{"formula": "ScZrIn2", "sg": "P4/mmm", "xc": "r²SCAN", "volume of the unit cell (4 atoms) [Å³]": 88.28, "volume per atom [Å³]": 22.07}